At the r2SCAN level, Bi14O16(SO2)(SO4)4 in C2 shows an average Bader volume of Bi of 20.1 Å3, an average Bader volume of S of 6.3 Å3 and an average Bader volume of O of 14.8 Å3.
At the r²SCAN+rVV10 level, ordered CuIn0.5Ga0.5Te2 in I-42m (at 600 K) shows a κL of 4.1 W/mK, a κ_lat without phonon-isotope scattering of 4.1 W/mK, a lattice thermal conductivity of a polycrystal with 100 nm grains of 2.3 W/mK, a phonon thermal diffusivity of 2.8 mm²/s, a heat capacity at constant volume (Cv) of 1.45 MJ/(m³ K) and a heat-capacity-weighted anharmonic linewidth-to-frequency ratio in percent of 3.5.